Compound	Space group	Theory	Shear modulus [GPa]	Tensile modulus [GPa]
ScAl4	Cmmm	DFT (r2SCAN)	64	156